First-principles data

1. alpha-quartz GeO2 [P3121, no. 152], Si_Ge–P_Ge pair: DFT-r2SCAN E_bind ((P_Ge-Si_Ge)^{+} formed from P_Ge^{+} + Si_Ge^{0}, positive means attraction) -0.04 eV
2. Mg2TeSe [P3m1], Li on Mg's site, site 1a at 0 0 0: DD-RSH-CAM (remark: further charges may be stable) (+/0) thermodynamic transition level above the valence band edge 0.11 eV, donor ionization energy (+/0) 3.27 eV, acceptor ionization energy (0/-) 0.52 eV, (0/-) thermodynamic transition level below the conduction band edge 2.86 eV
3. In2Au3Sb5 [R3m, no. 160]: rev-vdW-DF2 DOS within ~0.2 eV of EF 0.593 states/eV per atom
4. LiCa2YMg2S6 [C2/m, no. 12], (1 0 -1) facet: r2SCAN+rVV10 surface energy γ 0.63 J/m2
5. KCON5 [P21/c]: DFT-r2SCAN effective mass of electrons normal to the (100) plane 3.3 mₑ, electron effective mass along c 28 mₑ, me* along b 31 mₑ
6. BaLa2Se4 [I-42d]: r2SCAN+rVV10 La NQCC (absolute value) 31.5 MHz, highest zero-field quadrupole resonance frequency of the La nuclei 6.18 MHz, EFG Vzz (Se) 3.94 ×10²¹ V/m², selenium electric field gradient (EFG) asymmetry parameter 0.81
7. Zr2Ti3Co2 [C2/m, no. 12]: DFT-r2SCAN calculated VBM–CBM gap 0.00 eV
8. Sr5Ge3 on top of Si (110): r2SCAN with HSE06 band edges electron injection barrier 0.557 eV, hole injection barrier 0.562 eV
9. CsTl2Br2Cl [I4/mmm, no. 139]: r2SCAN+rVV10 electron effective mass 0.55 mₑ
10. La2ScInO6 [P21/c], at 600 K: DFT-r2SCAN median mean free path (MFP) of heat-conducting phonons 25 nm, median group velocity vg of the heat carriers 3.0 km/s, median heat-carrier lifetime 6.4 ps
11. PbSn3O8 [P-3m1, no. 164], (0001) facet: r2SCAN+rVV10 surface ionization energy (IE) calculated with a semilocal XC functional 8.41 eV, surface electron affinity at the semilocal level 6.65 eV
12. cubic InP (110)/bixbyite Lu2O3 (110) interface: r2SCAN+rVV10 W_sep 0.74 J/m2, shortest film–substrate distance 2.20 angstrom, interface dipole potential step ΔV 1.48 eV
13. CuFeSe2 [P-42m, no. 111], Mg_Cu (6-fold site), site fraction 1/8: DFT-r2SCAN calculated energy gap between occupied and unoccupied states 0.000 eV
14. hcp Cd [P63/mmc, no. 194]: DFT-r2SCAN bulk modulus B0 48 GPa; vs expt.: bulk modulus = 46.7 GPa (298 K, isothermal)
15. MgHfPd2 [Fm-3m, no. 225]: DFT-r2SCAN bulk modulus B0 139 GPa
16. MgMoN2 [P63/mmc]: DFT-r2SCAN axial strain εa (%) at a volume strain of 1% 0.31, percentage lattice strain Δc/c at 1% volume dilatation 0.37
17. Ba3Lu2O7 [I4/mmm, no. 139], (1 0 5) facet, 4 O (out of 5 O) termination above Ba: DFT-r2SCAN electron work function 5.27 eV
18. MoMnPt6 [P4/mmm, no. 123]: DFT-r2SCAN imaginary part of the interband dielectric function at 0.5 eV 61, imaginary part of the interband dielectric function at 0.75 eV 63, imaginary part of the interband dielectric function at 1 eV 53, imaginary part of the interband dielectric function at 1.25 eV 47, imaginary part of the interband dielectric function at 1.5 eV 57, imaginary part of the interband dielectric function at 2 eV 39
19. C10H8N4O3S [P21, no. 4]: r2SCAN+rVV10 shifted to the HSE06 gap refractive index in the long-wavelength limit 1.80, electronic dielectric constant 3.23, real part of the complex refractive index at 589 nm 1.85, birefringence Δn at long wavelengths 0.166, double refraction for 589 nm light 0.180, Abbe no. 20
20. Sr2RhAuN [P4/mmm, no. 123]: DFT-r2SCAN NN Rh–N separation 1.89 angstrom, NN Sr–N separation 2.69 angstrom, NN Sr–Au separation 3.29 angstrom
21. anti-Ruddlesden-Popper Sr4Sb2O [I4/mmm]: HSE06 with spin–orbit coupling undoped conductivity σ divided by scattering time τ at 900 K 0.0010 ×10¹⁸ per Ω m s
22. La2FeN3 [C2/c]: r2SCAN with spin–orbit coupling MAE per unit volume 0.27 MJ/m³, anisotropy energy E_ani 0.15 meV per magnetic atom
23. delafossite AgInO2 [R-3m], Ni on In's site: DFT-HSE06 (+/0) thermodynamic transition level above the valence band edge 0.10 eV, donor ionization energy (+/0) 1.52 eV, acceptor ionization energy (0/-) 0.66 eV, (0/-) thermodynamic transition level below the conduction band edge 0.96 eV
24. Ag2Au5Zn [I4/mmm, no. 139]: DFT-r2SCAN closest Au–Au contact distance 2.86 angstrom, NN Au–Zn separation 2.86 angstrom, closest Ag–Ag contact distance 2.87 angstrom
25. HfZrO4 [Cmmm, no. 65]: DFT-r2SCAN (remark: without LO-TO splitting) maximum zone-center phonon frequency (no LO-TO splitting) 796 cm^-1
26. InO(OH) [Pmn21, no. 31]: DFT-r2SCAN Bader volume averaged over In sites 11.8 Å3, Bader volume averaged over O sites 13.5 Å3, Bader volume averaged over H sites 1.3 Å3
27. Pt2SiGe3 [Pn-3m, no. 224]: DFT-PBEsol enthalpy of formation -0.37 eV atom⁻¹
28. MnPtSe4 [P-1, no. 2]: PBEsol+DMFT highest long-lived on-site d-electron moment in the paramagnetic (PM) phase 3.596 μB, largest instantaneous d-electron local moment 3.786 μB
29. K3CoF6 [C2/m, no. 12]: DFT-HSE06 calculated minimum direct energy gap 4.18 eV
30. SnGe4SiN8 [I-4, no. 82]: PET-OMat-S (machine-learned potential) frequency of the lowest Γ-point optical mode (negative values denote imaginary frequencies) 113.7 cm^-1
31. CuAlGeSe4 [I-4, no. 82]: DFT-r2SCAN electronic dielectric constant 8.27, ε_ion 2.16, RI 2.88, n_max − n_min 0.080, sub-gap reflectivity R 0.234, αel 27.7 Å³ per formula unit
32. In-doped Ga2O3 glass (5 cation % In): r2SCAN+rVV10 (remark: a learned potential made the glass) harmonic specific heat at 100 K 0.197 J g⁻¹ K⁻¹, harmonic specific heat at 150 K 0.298 J g⁻¹ K⁻¹, harmonic specific heat at 200 K 0.376 J g⁻¹ K⁻¹, harmonic specific heat at 250 K 0.437 J g⁻¹ K⁻¹, harmonic specific heat at 300 K 0.482 J g⁻¹ K⁻¹, harmonic specific heat at 400 K 0.540 J g⁻¹ K⁻¹